DFT results

Q: What does r²SCAN give for Li4EuN2 (I41/amd, #141)?
A: The energy above hull is 3 meV/atom, the cohesive energy is 3.17 eV/atom, the states at Fermi level is 0.11 per eV per atom, the unenhanced Sommerfeld coefficient is 1.82 mJ/(mol K²) and the density is 3.72 g/cm³.

Task: estimate the r²SCAN result for Cu2O (P21/m, #11).
Answer: energy above hull 162 meV/atom, cohesive energy 3.89 eV/atom, states at Fermi level 0.014 per eV per atom, unenhanced Sommerfeld coefficient 0.09 mJ/(mol K²) and density 6.35 g/cm³
Experimentally, Cu2O (Pn-3m) has a cohesive energy of 3.77 eV per atom (heats of formation). Experimentally, Cu2O (cuprite, Pn-3m) has a density of 5.9 g/cm³.

Q: What does r2SCAN+rVV10 give for Ti2PS2 (R-3m)?
A: The energy above hull is 73 meV/atom, the cohesive energy is 5.31 eV/atom, the states at Fermi level is 0.48 per eV per atom, the unenhanced Sommerfeld coefficient is 5.70 mJ/(mol K²) and the density is 3.57 g/cm³.

Task: estimate the r²SCAN result for NbRhCu (I4mm, #107).
Answer: energy above hull 52 meV/atom, cohesive energy 5.50 eV/atom, states at Fermi level 0.80 per eV per atom, unenhanced Sommerfeld coefficient 5.64 mJ/(mol K²) and density 9.80 g/cm³

Task: estimate the r²SCAN result for Hf4Mn3Rh (P2/m).
Answer: energy above hull 103 meV/atom, cohesive energy 5.32 eV/atom, states at Fermi level 0.76 per eV per atom, unenhanced Sommerfeld coefficient 14.40 mJ/(mol K²), density 11.6 g/cm³ and formation energy with spin-orbit coupling -0.253 eV/atom

Task: estimate the r²SCAN result for La4Rh7Bi6 (Im-3m, #229).
Answer: energy above hull 16 meV/atom, cohesive energy 4.64 eV/atom, states at Fermi level 0.61 per eV per atom, unenhanced Sommerfeld coefficient 24.6 mJ/(mol K²), density 10.94 g/cm³ and formation energy with spin-orbit coupling -0.625 eV/atom

Q: What does r²SCAN give for Ti2TaPd3 (Cmmm)?
A: The energy above hull is 85 meV/atom, the cohesive energy is 5.37 eV/atom, the states at Fermi level is 0.78 per eV per atom, the unenhanced Sommerfeld coefficient is 11.04 mJ/(mol K²), the density is 10.57 g/cm³ and the formation energy with spin-orbit coupling is -0.429 eV/atom.

Q: What does r²SCAN give for BaPt2As2 (P21/m, #11)?
A: The energy above hull is 63 meV/atom, the cohesive energy is 4.68 eV/atom, the states at Fermi level is 0.56 per eV per atom, the unenhanced Sommerfeld coefficient is 6.60 mJ/(mol K²), the density is 10.63 g/cm³ and the formation energy with spin-orbit coupling is -0.830 eV/atom.

Q: What does r²SCAN give for LaGa4Al2 (Immm)?
A: The energy above hull is 27 meV/atom, the cohesive energy is 3.59 eV/atom, the states at Fermi level is 0.13 per eV per atom, the unenhanced Sommerfeld coefficient is 2.10 mJ/(mol K²) and the density is 5.51 g/cm³.

Q: What does r2SCAN+U+rVV10 give for Fr3Mn2I8 (R-3m, #166)?
A: The energy above hull is 78 meV/atom, the states at Fermi level is 0.54 per eV per atom, the unenhanced Sommerfeld coefficient is 16.5 mJ/(mol K²), the density is 4.86 g/cm³ and the formation energy with spin-orbit coupling is -1.149 eV/atom.

Q: What does r2SCAN+rVV10 give for MnTa3Se8 (Imm2, #44)?
A: The energy above hull is 47 meV/atom, the cohesive energy is 5.01 eV/atom, the states at Fermi level is 0.36 per eV per atom, the unenhanced Sommerfeld coefficient is 10.2 mJ/(mol K²), the density is 7.82 g/cm³ and the formation energy with spin-orbit coupling is -0.830 eV/atom.

Task: estimate the r²SCAN result for SrY2Ge2 (P4/mbm).
Answer: energy above hull 223 meV/atom, cohesive energy 4.24 eV/atom, states at Fermi level 0.34 per eV per atom, unenhanced Sommerfeld coefficient 4.00 mJ/(mol K²) and density 5.18 g/cm³